First-principles data

crystal & symmetry & functional & result \\
\hline
MoNiPt6 & P4/mmm & DFT (r2SCAN) & fractional change in magnetic moment per fractional change in volume 3.08; hydrostatic bulk modulus 258 GPa \\
ZrCu$_{2}$Cs$_{2}$S$_{4}$ & #21 & r²SCAN+rVV10 & volume 25.4 Å3/atom \\
Al$_{8}$Si & #139 & r²SCAN, for the best-conducting or the mean polarisation & ħω_p of the lowest plasmon (most conductive polarisation or polarisation average) 16.56 eV \\
Ni$_{3}$ScSi$_{2}$ & #191 & DFT (r2SCAN) & unscreened free-carrier plasma energy ħω_p 4.63 eV; minimum Drude plasma frequency over polarization directions 3.27 eV; lowest plasmon energy ħω_pl 18.75 eV; solar energy absorption of an opaque layer 47 %; daylight transmittance of a 10 nm film 34 %; hyperbolic bandwidth 0.00 eV \\
ordered W$_{0.75}$Mo$_{0.25}$TeSe & #156 & r²SCAN+rVV10 & band gap pressure coefficient 45.8 meV/GPa; theoretical volume deformation potential of the band gap a$_{V}$ -1.69 eV; theoretical direct band gap deformation potential ∂E$_{g}$,dir/∂ln V -1.69 eV; hydrostatic bulk modulus 36.9 GPa \\
Rh$_{9}$Hf$_{3}$Y$_{3}$Si$_{2}$ & #189 & DFT (r2SCAN) & volume 17.1 Å3/atom \\
SrPd4Zn6 & P-6m2 & DFT (r2SCAN) & hyperbolic bandwidth 0.00 eV; avg. Im ε$_{inter}$ for λ from 800 to 2500 nm 46 \\
In$_{2}$LaNC$_{2}$ & #164 & MACE-MPA-0 (machine-learned potential) & lowest zone-center optical phonon frequency (negative if imaginary) -164.2 cm⁻¹ \\